Simulation summary

Compound  Theory  Binding energy [meV]  Rms radius [nm]  Freeze-out temperature [K]
Si with 3.5×10¹³ cm⁻³ Ga at +0.42% strain  VASP (r2SCAN)  41.7  2.58  54.6